First-principles data

Calculations on PtGeAs (P2/m, monoclinic) with r2SCAN yield a net moment of 0.00 μB/formula unit.
With r²SCAN+U, we obtain for Cs₂K₃PuO₆ (C2/m, monoclinic) a total spin moment per formula unit of 1.00 μB.
With PBEsol, we obtain for Rb₄MoS₄ (P-43m, cubic) (remark: another spin order may be lower) a net magnetic moment of 2.00 μB/formula unit.
Calculations on CaCrO₂ (P4/mmm, tetragonal) with r2SCAN (remark: not the ground state) yield a net magnetic moment of 3.47 μB/formula unit.
With r2SCAN, we obtain for Cu₃PS₄ (Pmn2₁, orthorhombic) a net moment per formula unit of 0.00 μB.
Calculations on olivine LiNiPO₄ with vdW-DF3-opt2 (remark: in its own antiferromagnetic order) yield a total magnetic moment of 0.00 μB/formula unit.
With PBEsol, we obtain for Mn₈Co₄SiGe₃ (P-43m, cubic) (remark: another spin order may be lower) a total spin moment of 12.00 μB per formula unit.
With r2SCAN, we obtain for thortveitite-type Ca₂As₂O₇ a total magnetic moment of 0.00 μB per formula unit.
With WC, we obtain for VO₂ (Pnma, orthorhombic) a total spin moment of 1.00 μB per formula unit.
With r2SCAN, we obtain for Ti₂RuAl (P4/mmm, tetragonal) a net magnetic moment of 0.00 μB per formula unit.
Calculations on Ba₃NiGaO₆ (R-3c, rhombohedral) with PBE+U (remark: another spin order may be lower) yield a net magnetic moment of 1.00 μB/formula unit.
Calculations on HgSn₉Se₁₈ (R3m, rhombohedral) with r²SCAN+rVV10 yield a magnetic moment of 0.00 μB per formula unit.